Compound & Symmetry & Method & Result \\
\hline
Ba5Au2Sn & I4/mcm & r²SCAN & occupation n_5p per Ba atom 6.0; mean energy of the filled barium 5p states measured from the Fermi level -14.47 eV; occupation n_5d per Au atom 9.8; mean energy of the filled gold 5d states measured from the Fermi level -4.66 eV; occupation n_5s per Sn atom 1.8; mean energy of the filled tin 5s states measured from the Fermi level -6.61 eV \\
Ca2GaSn2 & P4/mbm & r²SCAN & occupation n_4s per Ga atom 1.4; mean energy of the filled gallium 4s states measured from the Fermi level -5.98 eV; occupation n_4p per Ga atom 2.4; mean energy of the filled gallium 4p states measured from the Fermi level -2.64 eV; occupation n_5s per Sn atom 1.5; mean energy of the filled tin 5s states measured from the Fermi level -7.35 eV \\
Ta2Nb4Au3C3 & C2/c & r²SCAN & occupation n_2p per C atom 3.2; mean energy of the filled carbon 2p states measured from the Fermi level -4.77 eV \\
ordered W0.5Mo0.5Rh3 & P-6m2 & r²SCAN & occupation n_5d per W atom 4.7; mean energy of the filled tungsten 5d states measured from the Fermi level -3.56 eV; occupation n_4d per Mo atom 5.1; mean energy of the filled molybdenum 4d states measured from the Fermi level -3.35 eV; occupation n_4d per Rh atom 8.2; mean energy of the filled rhodium 4d states measured from the Fermi level -3.42 eV \\
CoPtGe2 & P21/m & r²SCAN & occupation n_4p per Ge atom 2.8; mean energy of the filled germanium 4p states measured from the Fermi level -4.15 eV \\
SrLaPd2Ge4 & Amm2 & r²SCAN & occupation n_5d per La atom 2.1; mean energy of the filled lanthanum 5d states measured from the Fermi level -2.45 eV; occupation n_4f per La atom 0.2; mean energy of the filled lanthanum 4f states measured from the Fermi level -1.73 eV; occupation n_4d per Pd atom 9.2; mean energy of the filled palladium 4d states measured from the Fermi level -3.74 eV \\
TaSe3 & P21/m & r²SCAN+rVV10 & occupation n_5d per Ta atom 3.8; occupation n_4p per Se atom 4.3; mean energy of the filled selenium 4p states measured from the Fermi level -4.13 eV \\
BaSr2SnO5 & Immm & r²SCAN & occupation n_2p per O atom 5.3; O 2p-band center vs. VBM (occupied states) -1.45 eV \\
LaNbN2 & Pnma & r²SCAN & occupation n_2p per N atom 3.9; mean energy of the filled nitrogen 2p states measured from the Fermi level -4.29 eV \\
HgSiPH & P3m1 & r²SCAN+rVV10 & occupation n_5d per Hg atom 10; Hg 5d-band center vs. VBM (occupied states) -5.28 eV; occupation n_3p per Si atom 2.5; occupation n_3p per P atom 3.7; P 3p-band center vs. VBM (occupied states) -3.41 eV; occupation n_1s per H atom 1.1 \\
Y3NbN4 & Cmmm & r²SCAN & occupation n_4d per Y atom 1.6; mean energy of the filled yttrium 4d states measured from the Fermi level -3.86 eV; occupation n_4d per Nb atom 3.2; mean energy of the filled niobium 4d states measured from the Fermi level -3.84 eV; occupation n_2p per N atom 4.1; mean energy of the filled nitrogen 2p states measured from the Fermi level -4.10 eV \\
C12H12Cl4Cu2N6 & C2/c & r²SCAN+rVV10 & occupation n_1s per H atom 0.6; H 1s-band center vs. VBM (occupied states) -6.85 eV; occupation n_3p per Cl atom 5.6; Cl 3p-band center vs. VBM (occupied states) -2.01 eV \\
Yb3AuO6 & P-1 & r²SCAN & occupation n_2p per O atom 4.9; O 2p-band center vs. VBM (occupied states) -2.74 eV \\
Tl3CoCl6 & Cmc21 & r²SCAN+U+rVV10 & occupation n_6s per Tl atom 1.8; mean energy of the filled thallium 6s states measured from the Fermi level -3.27 eV; occupation n_6p per Tl atom 0.9; occupation n_3d per Co atom 7.2; mean energy of the filled cobalt 3d states measured from the Fermi level -3.59 eV; occupation n_3p per Cl atom 5.4 \\
C6H18Cl4P2Si & P21/c & r²SCAN+rVV10 & occupation n_3p per Si atom 2.2; occupation n_2p per C atom 3.6; C 2p-band center vs. VBM (occupied states) -4.08 eV; occupation n_3p per P atom 2.8; occupation n_1s per H atom 0.6; H 1s-band center vs. VBM (occupied states) -4.58 eV \\
Sc4NiPd2Zn & R-3m & r²SCAN & occupation n_3d per Sc atom 1.9; mean energy of the filled scandium 3d states measured from the Fermi level -2.12 eV; occupation n_3d per Ni atom 8.9; mean energy of the filled nickel 3d states measured from the Fermi level -1.96 eV; occupation n_4d per Pd atom 9.3; mean energy of the filled palladium 4d states measured from the Fermi level -3.77 eV \\